At the r2SCAN+rVV10 level, RuAl(110) on ZrO2(110) (polar orthorhombic hafnia structure) (remark: this method failed a lab check: a work of adhesion's change between two substrates) shows a work of separation of 1.76 J/m², a work of adhesion (at most twice the metal's surface energy) of 1.76 J/m² and a contact angle of 110 degrees.
According to r2SCAN+rVV10, a hexagonal Si3N4(10-10)/cubic K2O(111) stack, fit 2 has a work of separation of 1.79 J/m², a shortest distance across of 1.59 Å and an interface dipole of 3.29 eV.